First-principles data

Q: What does LDA give for SrZrO2 [R3m]?
A: The unit-cell volume (hexagonal axes, 12 atoms) is 217.8 Å³ and the volume per atom is 18.15 Å³.